DFT results

DFT (r2SCAN) predicts that TaWMoP₃ (P3m1, no. 156) has a lowest optical phonon at the zone centre (negative if imaginary) of 126.0 cm⁻¹.